Calculated properties

r²SCAN shifted to the HSE06 gap gives Cs2RbAgF6 (Fm-3m) a direct absorption edge (α = 10 μm⁻¹) of 3.11 eV, a direct contribution to the absorption coefficient at 589 nm of 0.00 per μm and a maximum theoretical PV efficiency for a 0.5-micrometer-thick absorber (direct absorption only) of 0.8 %.
r²SCAN+SOC predicts that p-type conduction in Mo1 Ni1 P2 (P6<sub>3</sub>/mmc) (remark: The undoped crystal's own electrons and holes change the coefficient by 10 μV/K or more up to 10²¹ per cm³ at 300 K, up to 10²¹ at 600 K and up to 10²¹ at 900 K, and the second set's often at heavier doping and lower temperature too. Those values, of which some even have their sign reversed, hang on the overlap, and on giving electrons and holes the same relaxation time. r2SCAN can close a real gap. HSE06 gives these bands no gap) has a Seebeck coefficient at 600 K and a carrier concentration of 1e+21 cm⁻³ of -1 μV K⁻¹.